At the LDA level, In3GaSe3S (P3m1, No. 156) shows a unit cell volume of 211.3 Å³ and a number of formula units Z of 1. At the r²SCAN+rVV10 level, ordered Mg0.8Cd0.2Se (P3m1, No. 156) shows a unit cell volume (20 atoms) of 529.4 Å³. At the B3LYP level, rock-salt BaO (Fm-3m) shows a unit-cell volume (8 atoms) of 175.6 Å³. At the GGA-PBEsol level, ZrNi2Zn3 (P6/mmm, No. 191) shows a volume of the conventional unit cell of 82.74 Å³ and a number of formula units Z of 1. At the HSE level, BaMnSb (P4/nmm, No. 129) (remark: not the ground state) shows a volume of the conventional unit cell of 184.2 Å³, a number of formula units Z of 2 and a volume per atom of 30.70 Å³. According to r²SCAN, Zr3Co3GaSi2 (Pnma) has a unit cell volume of 547.2 Å³, a number of atoms in the cell of 36 and a volume per atom of 15.20 Å³. According to PET-MAD-S 1.6 (machine-learned potential), Na2Tl2Se5S (Cm, No. 8) (remark: doubtful: it relaxed to a cell whose proportions differ from the given one's by over 8%) has a conventional cell volume of 579.5 Å³, a number of formula units Z of 2 and a volume per atom of 28.97 Å³. According to PET-OMATPES (a learned potential that was trained on r²SCAN), at its own relaxed structure and not DFT's, MoSi2-type OsAl2 has a unit-cell volume of 82.74 Å³ and a number of atoms in the cell of 6. At the r²SCAN+D3(BJ)-ATM level, Tl4GeBi2S (I-42m, No. 121) shows a conventional cell volume (Z = 2) of 563.2 Å³. According to r²SCAN+D3(BJ), HfSnS2Te2 (P3m1) has a cell volume V of 163.1 Å³, a number of atoms in the cell of 6 and a volume per atom of 27.19 Å³. At the LDA level, cesium iodide (Fm-3m, No. 225) shows a unit cell volume of 416.9 Å³, a number of formula units Z of 4 and a volume per atom of 52.11 Å³. According to r²SCAN, ScHfSb (I4/mmm, No. 139) has a cell volume (Z = 4) of 272.3 Å³. According to r²SCAN, Zr2Co3Al (P63/mmc) has a conventional cell volume (Z = 2) of 174.1 Å³. At the r²SCAN level, barium digermanide (Imma, No. 74) shows a conventional cell volume (Z = 12) of 1022 Å³. According to r²SCAN, Pt3Cu2Ge (Cmmm, No. 65) has a cell volume V (Z = 2) of 166.9 Å³. At the GGA-PBEsol level, LiYAuGa (F-43m, No. 216) shows a cell volume V of 303.7 Å³ and a number of formula units Z of 4. At the SevenNet-l3i5 (machine-learned potential) level, C15 ScCo2 shows a cell volume (24 atoms) of 326.0 Å³. According to SevenNet-0 (machine-learned potential), SnB2O3F2 (P31m) has a conventional cell volume (8 atoms) of 89.66 Å³. According to optB88-vdW, YInCu2Sn2S6 (C2) has a cell volume V (Z = 2) of 512.8 Å³. According to GGA-PBEsol, Ba4PtTeI2 (P2/m, No. 10) has a cell volume V of 322.1 Å³ and a number of atoms in the cell of 8. At the GGA-PBEsol level, Ni2CoAl4 (R-3m) shows a unit cell volume (hexagonal axes, Z = 3) of 300.7 Å³. According to GGA-PBEsol, Ti4CoCu3 (Pmm2, No. 25) has a unit cell volume (8 atoms) of 108.5 Å³ and a volume per atom of 13.56 Å³. According to N12, Cu2ScAlSe4 (I-42m, No. 121) has a cell volume V (Z = 2) of 358.9 Å³. At the r²SCAN+rVV10 level, InSbSe2 (R-3m, No. 166) shows a unit cell volume (hexagonal axes) of 319.8 Å³ and a number of atoms in the cell of 12. According to WC, Cd4ZnS5 (I-4m2, No. 119) has a unit cell volume of 476.0 Å³ and a number of formula units Z of 2. At the GGA-PBEsol level, VSiO2 (R-3m, No. 166) shows a cell volume V (hexagonal axes) of 114.5 Å³, a number of formula units Z of 3 and a volume per atom of 9.543 Å³. According to LDA, HfRhNiSn (F-43m, No. 216) has a unit-cell volume of 247.9 Å³, a number of atoms in the cell of 16 and a volume per atom of 15.49 Å³. According to r²SCAN, LiZnBO3 (Cc, No. 9) has a volume of the conventional unit cell (24 atoms) of 234.7 Å³. According to r²SCAN+rVV10, SiTeO5 (P-3c1, No. 165) has a unit-cell volume (28 atoms) of 359.8 Å³. At the r²SCAN level, ScHf6Pt7Ge7 (Imm2) shows a volume of the unit cell (42 atoms) of 811.0 Å³. At the PET-MAD-S 1.6 (machine-learned potential) level, TiTaNbN3 (C2, No. 5) shows a unit cell volume of 123.5 Å³ and a number of atoms in the cell of 12. According to r²SCAN, luberoite (Pt5Se4) has a unit cell volume (Z = 2) of 338.0 Å³.